Calculations on CsCl-type PdIn (+3.6% isotropic strain within the (110) plane) with DFT-r2SCAN yield a density of 10.14 g/cm³, a mean distance to the nearest neighbour of 2.800 Å, a shortest distance from In to its first shell of neighbours of 2.800 Å, a longest distance from In to its first shell of neighbours of 2.935 Å and a strain normal to the (110) plane of -3.670 %.
With DFT-r2SCAN, we obtain for Mn2Fe2Co (space group R3m) a density of 7.34 g/cm³, an energy above competing phases of 162 meV/atom, a cohesive energy of 4.08 eV/atom and a states at Fermi level of 0.41 per eV per atom.
With r²SCAN+rVV10, we obtain for glassy zirconium hafnium yttrium oxide (Zr0.68Hf0.16Y0.16O1.92) (remark: a learned potential made the glass) a density of 6.11 g/cm³.
Calculations on ScPd2Al3 (space group P6/mmm) with DFT-PBEsol yield a density of 5.719 g/cm³, a mean distance to the nearest neighbour of 2.643 Å, a lattice constant a of 5.227 Å, a lattice constant c of 4.157 Å and a mean distance from the Sc site to its 18 nearest neighbours of 3.232 Å.
Calculations on Y5Sn3 (space group P6_3/mcm) with DFT-r2SCAN yield a density of 5.80 g/cm³, an energy above competing phases of -84 meV/atom, a cohesive energy of 4.66 eV/atom and a states at Fermi level of 0.51 per eV per atom.
Calculations on glassy lanthanum aluminum zirconium oxide (La0.51Al0.34Zr0.15O1.575) with r²SCAN+rVV10 (remark: a learned potential made the glass) yield a density of 5.34 g/cm³.
With r²SCAN+rVV10, we obtain for ZrNb5In2 (space group P-4m2) a density of 8.54 g/cm³, an energy above competing phases of 89 meV/atom, a cohesive energy of 5.71 eV/atom and a states at Fermi level of 1.31 per eV per atom.
Calculations on Ni34Mn3O40 (space group I4/mmm) with r²SCAN+U yield a density of 6.40 g/cm³ and an energy above competing phases of 7 meV/atom.
Calculations on LaPtGe (space group I41md) with DFT-r2SCAN yield a density of 9.76 g/cm³, an energy above competing phases of -69 meV/atom, a cohesive energy of 5.70 eV/atom and a states at Fermi level of 0.57 per eV per atom.
With r²SCAN+D3(BJ), we obtain for P3Se3O2 (space group I4/mmm) a density of 4.694 g/cm³, a mean distance to the nearest neighbour of 2.192 Å, a lattice constant a of 3.526 Å, a lattice constant c of 41.18 Å and a mean distance from the P site to its first shell of neighbours of 2.218 Å.
With r²SCAN+rVV10, we obtain for glassy Al-Hf-La-O (cation ratio Al:Hf:La = 77:14:9) (remark: a learned potential made the glass) a density of 4.602 g/cm³, a Young's modulus of 141.157 GPa, a mean coordination of the cations of 5.038, a mean bond length of 1.951 Å and a formation energy of -3.351 eV/atom.
Calculations on Hf2TiN3 (space group I4/mmm) with DFT-r2SCAN yield a density of 11.22 g/cm³, an energy above competing phases of 26 meV/atom and a states at Fermi level of 0.34 per eV per atom.
Calculations on Y5Ni10Al2 (space group Cm) with DFT-r2SCAN yield a density of 6.58 g/cm³, an energy above competing phases of 44 meV/atom, a cohesive energy of 4.79 eV/atom and a states at Fermi level of 0.53 per eV per atom.
Calculations on CdSc2O4 (space group Fd-3m) with DFT-r2SCAN yield a density of 4.86 g/cm³, an energy above competing phases of 1 meV/atom and a cohesive energy of 6.03 eV/atom.
With r²SCAN+rVV10, we obtain for glassy zirconium tantalum oxide (Zr0.53Ta0.47O2.235) (remark: a learned potential made the glass) a density of 6.706 g/cm³, a Young's modulus of 109.633 GPa, a mean coordination of the cations of 6.117, a mean bond length of 2.062 Å and a formation energy of -3.343 eV/atom.
Calculations on NiBTe3 (space group P-31c) with r²SCAN+rVV10 yield a density of 6.91 g/cm³, an energy above competing phases of 70 meV/atom, a cohesive energy of 3.82 eV/atom and a states at Fermi level of 0.29 per eV per atom.